Calculated properties

Within r2SCAN, RbAg4As2 [R-3m] is found to have a volume of the unit cell (hexagonal axes) of 489.5 Å³, a number of atoms in the cell of 21 and a volume per atom of 23.31 Å³.
HgZn4S2Se3 [Cm] was studied in PBEsol, where its volume of the unit cell equals 446.6 Å³, its number of formula units Z equals 2 and its volume per atom equals 22.33 Å³.
Li2PtSn [F-43m] was studied in r2SCAN, where its volume of the unit cell equals 250.7 Å³ and its number of formula units Z equals 4.
Ba4BiSbO [Cmcm] was studied in r2SCAN+rVV10, where its volume of the unit cell equals 1020 Å³ and its number of formula units Z equals 4.
CoPdSn4 [P4/mmm] was studied in r2SCAN, where its volume of the unit cell equals 125.4 Å³, its number of formula units Z equals 1 and its volume per atom equals 20.89 Å³.
double perovskite Cs2TlAgBr6 was studied in r2SCAN, where its volume of the unit cell (Z = 4) equals 1389 Å³.
Within r2SCAN+SOC, Nb2Ag [P4/nmm] is found to have a volume of the unit cell of 106.8 Å³, a number of formula units Z of 2 and a volume per atom of 17.79 Å³.
Co2RuIr [I-4m2] was studied in r2SCAN, where its volume of the unit cell equals 99.84 Å³ and its number of formula units Z equals 2.